r²SCAN run on ordered ZrZnGa0.5Al0.5, slab cut parallel to the (11-20) plane, t ≈ 8 Å, outermost Al atoms replaced with Sn finished: N(E) within ~0.2 eV of EF = 0.474 states/eV per atom
PBEsol+SOC run on TiCo4Al3 (space group I4/mmm), at 12 GPa finished: N(E) within ~0.2 eV of EF = 0.721 states/eV per atom, max. atomic spin moment ms = 0.123 μ_B, maximum on-site orbital magnetic moment (absolute value) = 0.002 μ_B
r²SCAN+rVV10 run on PdPbI6 (space group R-3m, rhombohedral) finished: N(E) within ~0.2 eV of EF = 0.324 states/eV per atom
LDA run on HfWSe4 (space group P2/m, monoclinic) finished: N(E) within ~0.2 eV of EF = 0.538 states/eV per atom